We ran r²SCAN on Sr8MgPd2 in C2/m and found that its ΔE_f is -0.20 eV per atom. When BaHgSiS₄ in Ama2 is calculated with r2SCAN+rVV10 shifted to the HSE06 gap, the RI (long-wavelength limit) is 2.27, the ion-clamped dielectric constant is 5.14, the refractive index at a wavelength of 589 nm is 2.37, the Δn(λ → ∞) is 0.179, the Δn(589 nm) is 0.205 and the Abbe no. is 15. We ran r²SCAN on V6PdGa in Pm-3 and found that its ε_1 at 633 nm is -4.7 and its imaginary part of the relative permittivity at 633 nm is 31. When Ga2Te5 in I4/m (+2.25% uniaxial strain along [100], other dimensions held) is calculated with DFT-LDA (remark: without LO-TO splitting), the maximum zone-center phonon frequency (no LO-TO splitting) is 231 cm⁻¹. We ran r2SCAN+rVV10 on amorphous Si83B17 oxynitride with 26% N (remark: a learned potential made the glass) and found that its electronic dielectric constant is 2.59 and its ε_static is 4.80. When SrCdP₄O₁₂ in P2₁/c is calculated with r²SCAN, the elastic stiffness C11 is 124 GPa, the elastic stiffness C12 is 26.0 GPa, the elastic stiffness C13 is 27.8 GPa, the elastic stiffness C22 is 85.6 GPa, the elastic stiffness C23 is 39.1 GPa and the elastic stiffness C33 is 78.2 GPa. We ran mBEEF on Sc₂In₃AlN₆ in C2/m (remark: doubtful: it includes the strain energy of another functional's geometry) and found that its ΔE_f is -0.74 eV per atom. We ran r2SCAN+rVV10 on ScTe in P4/nmm and found that its DOS(E_F) is 0.61 per eV per atom. When FeWTe₂ in P3m1 is calculated with HSE, the calculated min. direct gap is 0.52 eV. When a N substitutional on O in cassiterite (SnO₂) is calculated with HSE (remark: further charges may be stable), the ZPL energy for hole capture by the -1 charge state is 2.50 eV, the relaxation energy for hole capture in charge state -1 is 1.06 eV, the average phonon energy for hole capture in charge state -1 is 56 meV, the lower bound on the electron–phonon coupling strength (Huang–Rhys S) for hole capture at defect charge -1 is 18.9, the ΔE_b (classical, nonradiative hole capture, q = -1) is 0.49 eV and the luminescence peak if a centre of charge -1 captures a hole radiatively is 1.44 eV. We ran r2SCAN+U on NiU₂O₆ in P321 (at 600 K) and found that its κ_lat is 3.0 W/m·K, its lattice thermal conductivity κ_pure of isotopically pure material is 3.0 W/m·K, its phonon thermal conductivity κ_ph in grains of size 100 nm is 2.4 W/m·K, its thermal diffusivity due to phonons is 1.0 mm²/s, its C_V is 2.96 MJ/(m³ K) and its heat-capacity-weighted relative anharmonic linewidth (% of phonon frequency) is 4.2. When SbO(AsO₄) in P2₁2₁2₁ is calculated with r²SCAN, the main component V_zz of the EFG tensor at Sb is 7.52 ×10²¹ V/m², the Sb quadrupolar asymmetry parameter η_Q is 0.57, the magnitude of C_Q(Sb) is 98.7 MHz, the highest ν_NQR(Sb) is 28.0 MHz, the main component V_zz of the EFG tensor at As is 2.23 ×10²¹ V/m² and the As quadrupolar asymmetry parameter η_Q is 0.72. When Ti4Cr2AlSn in P-4m2 (double counting: fixed, bands: pbesol, kelvin: 600) is calculated with PBEsol+DMFT at 600 K with a fixed double counting, the magnetic-ion contribution to the states at the poorer edge of the DMFT gap (0 if there is no gap or a wide band sets it) is 0.00 %. We ran HSE on FePb₄ in P4/mcc (on the lattice of FeSn4) (remark: doubtful) and found that its G_Hill is 14.54 GPa, its Young's modulus (Voigt–Reuss–Hill average) is 41.73 GPa, its C11 is 210.0 GPa, its C12 is 104.7 GPa, its C13 is 67.50 GPa and its C33 is 122.0 GPa. We ran r²SCAN on YCuIn in P6̄2m and found that its mean force-constant self-term for Y is 97 N/m, its mean force-constant self-term for Cu is 69 N/m and its mean force-constant self-term for In is 95 N/m. When TiMnCoGa in F4̄3m (-2.4% biaxial strain in the (001) plane) is calculated with DFT-LDA, the orbital part of the moment on the most strongly magnetic element is 0.047 μ_B, the strain energy E_s is 14.61 meV/atom and the average in-plane stress (tensile positive) is -7.848 GPa. We ran HSE on orthorhombic YFeO3 in Pnma and found that its ΔE_f is -2.76 eV per atom. We ran r²SCAN on CaLaRh5As2 in P4/mmm and found that its main component V_zz of the EFG tensor at Ca is -3.29 ×10²¹ V/m², its Ca quadrupolar asymmetry parameter η_Q is 0.00, its magnitude of C_Q(Ca) is 3.25 MHz, its highest ν_NQR(Ca) is 0.696 MHz, its main component V_zz of the EFG tensor at La is -5.99 ×10²¹ V/m² and its La quadrupolar asymmetry parameter η_Q is 0.00. When CsRb2TlCl6 in R3 is calculated with SG4, the minimum optical phonon frequency ω_min at the Γ point (imaginary modes negative) is 38.00 cm⁻¹, the average high-frequency dielectric constant is 2.625, the directionally averaged long-wavelength refractive index is 1.620 and the extraordinary minus ordinary refractive index is -0.007. We ran GGA-PBEsol on Pt4AuCuSn2 in Amm2 (on the lattice of Ni4AuCuSn2) and found that its electron-phonon interaction constant lambda is 0.285 and its 300 K electron mean free path is 12.86 nm. We ran r2SCAN+U on Bi2FeGaO6 in Pc and found that its average volume per atom is 12.3 Å3/atom. We ran HSE on Ba₆AsS₂Cl₃ in C2/m and found that its calculated band gap is 0.00 eV. We ran r2SCAN+rVV10 on amorphous In67Sn18Zn9Al6 oxide (remark: a learned potential made the glass) and found that its Cahill-Watson-Pohl minimum thermal conductivity at T = 300 K is 0.94 W/m·K, its Cahill–Pohl κ_min(T → ∞) is 1.1 W/m·K, its longitudinal sound velocity is 5.15 km/s and its transverse speed of sound is 2.62 km/s. When CsK3S2 in P-4m2 is calculated with r2SCAN+rVV10 shifted to the HSE06 gap, the lowest photon energy with direct absorption coefficient α_dir ≥ 1 μm⁻¹ is 3.51 eV, the calculated onset–gap separation (E_onset − E_gap) is 0.57 eV, the lowest photon energy with direct absorption coefficient α_dir ≥ 10 μm⁻¹ is 4.02 eV, the α at 589 nm (direct transitions only) is 0.00 per μm and the ideal solar cell efficiency η (thickness L = 0.5 μm, direct absorption) is 1.1 %. When Hf2GeSi in Amm2 is calculated with r²SCAN, the unscreened Drude plasma energy is 3.50 eV, the smallest principal value of unscreened ħω_p is 3.31 eV, the lowest plasmon excitation energy is 18.91 eV, the fraction of incident sunlight absorbed by an opaque specimen is 45 %, the visible light transmission (VLT) through a 10 nm film is 25 % and the bandwidth of hyperbolic dispersion is 0.00 eV. When Ni₂MnGa in I4/mmm is calculated with r2SCAN+DMFT at 600 K with a fixed double counting, paramagnetic, the DMFT bandgap E_g in the PM phase is 0.0 eV, the maximum DMFT instantaneous local moment √⟨m_z²⟩ is 3.61 μ_B and the largest persistent on-site moment along one axis in the paramagnetic DMFT solution is 3.42 μ_B. In the lab, Ni2MnGa (phase not stated) shows a band gap of 0 eV (metallic, no gap). When La₄N₂S₃ in Pnnm is calculated with HSE06 + spin-orbit coupling, the undoped Seebeck coefficient at 900 K in the density-of-states scattering model is -604 μV/K. When Co₂PdPtSi₂ in P4mm is calculated with r2SCAN + spin-orbit coupling, the Co orbital magnetic moment (spin quantization axis along c) is 0.012 μ_B, the Pd orbital magnetic moment (spin quantization axis along c) is -0.001 μ_B, the μ_orb of Co (spins ∥ a) is 0.024 μ_B and the μ_orb of Pd (spins ∥ a) is 0.002 μ_B. We ran r2SCAN+rVV10 on Rb₃HPo in Pm3̄m and found that its main component V_zz of the EFG tensor at Rb is -3.17 ×10²¹ V/m², its Rb quadrupolar asymmetry parameter η_Q is 0.00, its magnitude of C_Q(Rb) is 10.2 MHz, its highest ν_NQR(Rb) is 5.12 MHz, its main component V_zz of the EFG tensor at H is 0.00 ×10²¹ V/m² and its main component V_zz of the EFG tensor at Po is 0.00 ×10²¹ V/m². We ran r²SCAN on Mn₄FeSb₄ in C2/m and found that its average volume per atom is 20.6 Å3/atom. When a Sb substitutional on S (site 6 of 8) in Mo₂VReS₈ in Cm (1 in 16) is calculated with HISS, the electronic DOS in a window of about ±0.4 eV centered on the Fermi energy is 0.157 states/eV per atom. We ran r2SCAN shifted to the HSE06 gap on Sr₂Hg(BO₃)₂ in C2/m and found that its lowest photon energy with direct absorption coefficient α_dir ≥ 1 μm⁻¹ is 4.14 eV, its calculated onset–gap separation (E_onset − E_gap) is 1.19 eV, its lowest photon energy with direct absorption coefficient α_dir ≥ 10 μm⁻¹ is 4.96 eV, its α at 589 nm (direct transitions only) is 0.00 per μm and its ideal solar cell efficiency η (thickness L = 0.5 μm, direct absorption) is 0.3 %.